First-principles data

Electrons in delafossite CuAlO2 [R-3m] was studied in HSE06+SOC, where its peak thermoelectric power factor per relaxation time at 300 K equals 13 ×10¹⁰ W/(m K² s), its peak thermoelectric power factor per relaxation time at 600 K equals 40 ×10¹⁰ W/(m K² s) and its peak thermoelectric power factor per relaxation time at 900 K equals 72 ×10¹⁰ W/(m K² s). Positive charge carriers (holes) in Au1 K2 P1 [Cmcm, no. 63] was studied in HSE06+SOC, where its peak thermoelectric power factor per relaxation time at 300 K equals 11 ×10¹⁰ W/(m K² s), its peak thermoelectric power factor per relaxation time at 600 K equals 20 ×10¹⁰ W/(m K² s) and its peak thermoelectric power factor per relaxation time at 900 K equals 27 ×10¹⁰ W/(m K² s). Within HSE06+SOC, positive charge carriers (holes) in wurtzite InP [P6_3mc, no. 186] is found to have a peak thermoelectric power factor per relaxation time at 300 K of 6.5 ×10¹⁰ W/(m K² s), a peak thermoelectric power factor per relaxation time at 600 K of 23 ×10¹⁰ W/(m K² s) and a peak thermoelectric power factor per relaxation time at 900 K of 46 ×10¹⁰ W/(m K² s). Electrons in rock-salt BaO [Fm-3m] was studied in HSE06+SOC, where its peak thermoelectric power factor per relaxation time at 300 K equals 11 ×10¹⁰ W/(m K² s), its peak thermoelectric power factor per relaxation time at 600 K equals 30 ×10¹⁰ W/(m K² s) and its peak thermoelectric power factor per relaxation time at 900 K equals 54 ×10¹⁰ W/(m K² s).